* B1 Cu1 O3 (Pnma, no. 62): r2SCAN+U unit cell volume 253.4 Å³, number of atoms in the cell 20, volume per atom 12.67 Å³
* ordered Sc$_{0.5}$Al$_{0.5}$N (P$\bar{4}$m2, no. 115): DFT (PBEsol) cell volume V (4 atoms) 49.13 Å³
* Cu$_7$Si$_2$ (copper silicide) (C2/c, no. 15): DFT (r2SCAN) cell volume 418.0 Å³, number of atoms in the cell 36
* Sr$_3$CaTiO$_6$ (strontium calcium titanium oxide) (R$\bar{3}$c, no. 167): DFT (r2SCAN) cell volume V (hexagonal axes) 941.2 Å³, number of atoms in the cell 66
* Hg3 S2 Se1 (Imm2, no. 44): revPBE+D3 cell volume V 325.1 Å³, number of atoms in the cell 12
* HfPtS$_4$ (hafnium platinum sulfide) (P2/m, no. 10): rev-vdW-DF2 unit cell volume (6 atoms) 121.9 Å³, volume per atom 20.31 Å³
* RuCo3Cu4Au (Imm2): DFT (r2SCAN) cell volume (18 atoms) 223.7 Å³, volume per atom 12.43 Å³
* Cu$_3$Mg$_2$F$_8$ (copper magnesium fluoride) (P2/m, no. 10): DFT (r2SCAN) cell volume V (13 atoms) 157.2 Å³
* C$_{19}$H$_{18}$OS (P$\bar{1}$, no. 2): r2SCAN+rVV10 cell volume (78 atoms) 719.2 Å³, volume per atom 9.220 Å³
* Na4Eu2SnP4 (Cc): PBE+U volume of the conventional unit cell (44 atoms) 1159 Å³
* La$_7$Al$_4$Ge$_6$ (lanthanum aluminum germanide) (Cmmm, no. 65): DFT (r2SCAN) cell volume (Z = 2) 863.9 Å³
* Cd4 O1 S3 (P$\bar{4}$3m, no. 215): DFT (r2SCAN) volume of the conventional unit cell 183.3 Å³, number of formula units Z 1
* As1 Cu1 Ga2 S2 (I$\bar{4}$m2, no. 119): PET-MAD-S 1.6+D3(BJ) (machine-learned potential) unit-cell volume (Z = 2) 237.1 Å³, volume per atom 19.76 Å³
* HoFe3B3 (P63/mmc, #194): DFT (PBE) conventional cell volume (Z = 2) 167.7 Å³
* intermetallic NbAgNi$_4$ (F$\bar{4}$3m, no. 216): optPBE-vdW cell volume V (24 atoms) 310.0 Å³
* InBiNb2O8 (I-4): CHGNet 0.3.0+D3(BJ) (machine-learned potential) cell volume (Z = 2) 304.2 Å³
* orthorhombic Bi$_2$Se$_3$: hybrid DFT (HSE06) cell volume 598.5 Å³, number of atoms in the cell 20, volume per atom 29.93 Å³
* Cs$_2$PdO$_2$ (cesium palladium oxide) (Immm, no. 71): PET-OMat-S (machine-learned potential) unit-cell volume (10 atoms) 210.8 Å³, volume per atom 21.08 Å³
* rock-salt AgCl (Fm-3m): MACE-MPA-0+D3(BJ) (machine-learned potential) unit-cell volume (Z = 4) 168.7 Å³
* Al1 As1 B2 P2 (I$\bar{4}$m2, no. 119): r2SCAN+D4 volume of the unit cell (Z = 2) 179.4 Å³
* NaTiS$_2$ (sodium titanium sulfide) (P$\bar{3}$m1, no. 164): r2SCAN+rVV10 cell volume V (4 atoms) 71.50 Å³
* intermetallic TaTiMo$_{10}$ (C2/m, no. 12): r2SCAN+SOC unit-cell volume (24 atoms) 378.8 Å³
* BaPtI6 (R-3): DFT (r2SCAN) volume of the conventional unit cell (hexagonal axes) 999.4 Å³, number of formula units Z 3, volume per atom 41.64 Å³
* intermetallic ThCu$_6$Al$_6$ (Immm, no. 71): DFT (r2SCAN) volume of the conventional unit cell 383.0 Å³, number of atoms in the cell 26
* H1 Li1 O1 (P4/nmm, no. 129): r2SCANh unit-cell volume (Z = 2) 52.56 Å³
* TiSnS$_4$ (titanium tin sulfide) (I$\bar{4}$, no. 82): PET-MAD-S 1.6+D3(BJ) (machine-learned potential) unit cell volume 308.0 Å³, number of formula units Z 2
* Sc$_3$Ge$_4$ (scandium germanide) (Cmcm, no. 63): DFT (r2SCAN) unit cell volume (Z = 4) 530.9 Å³, volume per atom 18.96 Å³
* Al5 As2 P2 Sb1 (Imm2, no. 44): GFN1-xTB (tight binding) conventional cell volume 439.9 Å³, number of formula units Z 2
* ScAl$_4$InN$_6$ (scandium aluminum indium nitride) (Cm, no. 8): vdW-DF-cx unit cell volume 234.9 Å³, number of atoms in the cell 24
* MgZnO$_2$ (magnesium zinc oxide) (R$\bar{3}$m, no. 166): DFT (PBE) volume of the conventional unit cell (hexagonal axes) 119.3 Å³, number of formula units Z 3
* ordered Ba$_4$Hf$_{0.5}$Zr$_{0.5}$O$_6$ (R$\bar{3}$, no. 148): SevenNet-0 (machine-learned potential) cell volume (hexagonal axes) 1260 Å³, number of atoms in the cell 66, volume per atom 19.09 Å³
* S1 Se1 Zn2 (P$\bar{4}$m2, no. 115): PET-OMAD-S (machine-learned potential) conventional cell volume 82.95 Å³, number of formula units Z 1